DFT results

crystal; symmetry; method; result
tetragonal PbSn4Se5; I4/m, tetragonal; r2SCAN; conventional cell volume (20 atoms) 553.0 Å³
hexagonal ordered In0.5Ga0.5Se; P-6m2, hexagonal; LDA; conventional cell volume (8 atoms) 208.2 Å³
K2Ti2Se5; C2/c; r2SCAN+rVV10; "conventional cell volume (36 atoms) 966.6 Å³; volume per atom 26.85 Å³"
tetragonal PbO2; I4/m, tetragonal; r2SCAN; conventional cell volume (24 atoms) 426.3 Å³
orthorhombic Sr2Ga2Te5; Pbca, orthorhombic; r2SCAN; conventional cell volume (72 atoms) 2424 Å³
orthorhombic Ru6Zn5P; Immm, orthorhombic; r2SCAN; "conventional cell volume 317.9 Å³; number of formula units Z 2"
ScAgCuIn; F-43m; SCAN; conventional cell volume (16 atoms) 279.0 Å³
ZnCdAs2O7; Cc; MACE-MPA-0 (machine-learned potential); "conventional cell volume 599.4 Å³; number of atoms in the cell 44"